Simulation summary

[Boltzmann equation in the hybrid HSE06] Be2BPN4 in Pmn21, temperature: 300: orientation-averaged phonon thermal conductivity at 300 K calculated with the HSE06 hybrid functional = 256.8 W/m-K, smallest principal value of the HSE06 BTE lattice thermal conductivity tensor at 300 K = 201.27 W/m-K, κL,max/κL,min at 300 K (HSE06, BTE) = 1.43, avg. phonon linewidth/frequency (300 K, BTE, HSE06) = 0.10 %, coherence fraction κC/κL at 300 K (HSE06, BTE) = 0.09 %
[Boltzmann equation in the hybrid HSE06] alpha-Ga4GeO8 in C2/m, no. 12, temperature: 300: orientation-averaged phonon thermal conductivity at 300 K calculated with the HSE06 hybrid functional = 14.9 W/m-K, smallest principal value of the HSE06 BTE lattice thermal conductivity tensor at 300 K = 9.20 W/m-K, κL,max/κL,min at 300 K (HSE06, BTE) = 2.41, avg. phonon linewidth/frequency (300 K, BTE, HSE06) = 1.46 %, coherence fraction κC/κL at 300 K (HSE06, BTE) = 2.59 %
[Boltzmann equation in the hybrid HSE06] Ti2MgGe2O9 in C2/c, no. 15, temperature: 300: orientation-averaged phonon thermal conductivity at 300 K calculated with the HSE06 hybrid functional = 7.2 W/m-K, smallest principal value of the HSE06 BTE lattice thermal conductivity tensor at 300 K = 6.14 W/m-K, κL,max/κL,min at 300 K (HSE06, BTE) = 1.32, avg. phonon linewidth/frequency (300 K, BTE, HSE06) = 2.13 %, coherence fraction κC/κL at 300 K (HSE06, BTE) = 13.03 %